## Pd(111)/Ta2C(01−11)
r2SCAN+rVV10 results
remark: this method failed its lab check
W_sep: 4.31 J/m^2
metal–substrate work of adhesion Wa (not exceeding 2σ_metal): 3.78 J/m^2
Young's contact angle: 0 deg

## PbSe(110) deposited on RbDyS2(10-14)
r2SCAN+rVV10 results
W_sep: 0.47 J/m^2
minimum distance across the interface d_min: 2.92 Å
potential step due to the interface dipole: 0.69 eV

## Ti(0001) deposited on Rb2Se(111)
r2SCAN+rVV10 results
remark: this method failed a lab check: work of separation
W_sep: 0.907 J/m^2

## Re(10-11) deposited on MgNb2O6(100)
r2SCAN+rVV10 results
remark: this method failed a lab check: work of separation
W_sep: 1.96 J/m^2

## Bi2Al4O9(010) deposited on Sn2S3(101)
r2SCAN+rVV10 results
W_sep: 0.10 J/m^2
minimum distance across the interface d_min: 2.09 Å
potential step due to the interface dipole: -1.50 eV

## LaMg(100) deposited on Hf3Ge2(111)
r2SCAN+rVV10 results
W_sep: 2.34 J/m^2
minimum distance across the interface d_min: 2.78 Å
contact potential difference Φ(LaMg) − Φ(Hf3Ge2): -1.86 eV

## Fm-3m LaS(100) on Fm-3m NdSe(100)
r2SCAN+rVV10 results
W_sep: 1.65 J/m^2
minimum distance across the interface d_min: 2.86 Å
contact potential difference Φ(LaS) − Φ(NdSe): -0.57 eV

## AlGaAs2(100) [zincblende (110)] deposited on Ca3SnO(110)
r2SCAN+rVV10 results
W_sep: 0.939 J/m^2
minimum distance across the interface d_min: 2.70 Å
potential step due to the interface dipole: 2.04 eV